Computed values

CsYCdBr6 (No. 149) by DFT-PBEsol -> volume of the unit cell (Z = 1) 356.1 Å³
RbZn2BO3Cl2 (No. 155) by DFT-r2SCAN -> volume of the unit cell (hexagonal axes) 586.3 Å³, number of formula units Z 3, volume per atom 21.72 Å³
Pt4AgPdGe2 (No. 8) by HSE12s+SOC -> volume of the unit cell (Z = 2) 246.1 Å³
WOsB4 (No. 59) by DFT-r2SCAN -> volume of the unit cell 110.5 Å³, number of formula units Z 2, volume per atom 9.210 Å³